Computed values

PbCuIrO5 [C2/m] / r2SCAN+U / cell volume (32 atoms) 379.5 Å³
tetragonal RhPb2 [I4/mcm, No. 140] / r2SCAN / unit cell volume 265.8 Å³ / number of atoms in the cell 12
CsSi27Sb3 [Pmma] / r2SCAN / unit-cell volume 1433 Å³ / number of formula units Z 2
SbSAt [P21/m] / HSE06 / cell volume 230.6 Å³ / number of atoms in the cell 6
LuY17Bi6O36 [P1] / r2SCANh / unit cell volume 924.6 Å³ / number of formula units Z 1
monoclinic PdFe2Te4 [C2/m, No. 12] / PET-OMat-S (machine-learned potential) / unit cell volume 307.4 Å³ / number of atoms in the cell 14
trigonal InAl2P3 [P3m1, No. 156] / PBE / cell volume (Z = 1) 135.6 Å³ / volume per atom 22.60 Å³
orthorhombic AuS2TaO7 [Cmcm, No. 63] / MACE-MPA-0+D3(BJ) (machine-learned potential) / unit cell volume (44 atoms) 640.5 Å³
BiSb2GaTe6 [Cm] / r2SCAN+D3(BJ)-ATM / cell volume V (Z = 2) 665.6 Å³
rhombohedral Rb4SrI6 [R-3c, No. 167] / r2SCAN / conventional cell volume (hexagonal axes) 3188 Å³ / number of atoms in the cell 66 / volume per atom 48.30 Å³
tetragonal NbRu2Co [P4/mmm, No. 123] / PBE / unit cell volume 55.48 Å³ / number of formula units Z 1
alpha-quartz-type CO2 / PBEsol / unit cell volume (9 atoms) 64.47 Å³ / volume per atom 7.163 Å³
Cs3Rb3Bi2 [P3m1] / HSE06 / unit-cell volume 445.1 Å³ / number of atoms in the cell 8 / volume per atom 55.64 Å³
monoclinic PtPd6Au2 [C2/m, No. 12] / MACE-MPA-0 (machine-learned potential) / cell volume 288.9 Å³ / number of formula units Z 2
tetragonal AgIn2Sn2 [I4/mmm, No. 139] / PET-OMAD-S (machine-learned potential) / unit cell volume (10 atoms) 238.4 Å³ / volume per atom 23.84 Å³
Y4CAs [C2/c] / r2SCAN+rVV10 / unit-cell volume 614.6 Å³ / number of atoms in the cell 24
chalcopyrite Ga0.5Al0.5As [I-42d, No. 122] / LDA / unit cell volume 356.4 Å³ / number of atoms in the cell 16 / volume per atom 22.27 Å³
rhombohedral Rb2Pd3Sb [R-3m, No. 166] / r2SCAN / unit-cell volume (hexagonal axes) 415.3 Å³ / number of formula units Z 3 / volume per atom 23.07 Å³
rhombohedral In5PSb4 [R3m, No. 160] / PBE / volume of the conventional unit cell (hexagonal axes) 1033 Å³ / number of formula units Z 3
cubic Ba2HfFeO6 [Fm-3m, No. 225] / PET-OMat-S (machine-learned potential) / unit-cell volume (40 atoms) 562.1 Å³
tetragonal YRuGa5 [P4/mmm, No. 123] / MS2 / cell volume (Z = 1) 124.3 Å³ / volume per atom 17.75 Å³
orthorhombic ordered Zr0.75Ti0.25S2 [Cmmm, No. 65] / WC / cell volume (24 atoms) 524.6 Å³
tetragonal Rh5Ni [P4/mmm, No. 123] / r2SCAN+rVV10 / unit cell volume (Z = 1) 78.44 Å³
CdHfO3 [R-3] / r2SCAN / unit cell volume (hexagonal axes) 394.2 Å³ / number of formula units Z 6